[r2SCAN] CaMgCuAl in C2/m: hyperbolic spectral bandwidth Δ(ħω) = 0.00 eV, mean ε2 over 800–2500 nm (interband only, no Drude term) = 43
[r2SCAN] AuGe in P63/mmc: hyperbolic spectral bandwidth Δ(ħω) = 0.00 eV, mean ε2 over 800–2500 nm (interband only, no Drude term) = 37
[r2SCAN] tetragonal SrCu₄Al₈ in I4/mmm, No. 139: hyperbolic spectral bandwidth Δ(ħω) = 0.00 eV, mean ε2 over 800–2500 nm (interband only, no Drude term) = 50
[r2SCAN] monoclinic FeZn₁₃ in C2/m, No. 12: hyperbolic spectral bandwidth Δ(ħω) = 0.00 eV, mean ε2 over 800–2500 nm (interband only, no Drude term) = 49
[r2SCAN] orthorhombic Ca₃Ag₂Zn₉ in Immm, No. 71: hyperbolic spectral bandwidth Δ(ħω) = 0.00 eV, mean ε2 over 800–2500 nm (interband only, no Drude term) = 48
[r2SCAN] Y2Zn3In3 in Pmmm: hyperbolic spectral bandwidth Δ(ħω) = 0.00 eV, mean ε2 over 800–2500 nm (interband only, no Drude term) = 30
[r2SCAN] SrRh6B4 in P6/mmm: hyperbolic spectral bandwidth Δ(ħω) = 0.00 eV, mean ε2 over 800–2500 nm (interband only, no Drude term) = 20
[r2SCAN] Sc2Pd4InSn in R-3m: hyperbolic spectral bandwidth Δ(ħω) = 0.00 eV, mean ε2 over 800–2500 nm (interband only, no Drude term) = 26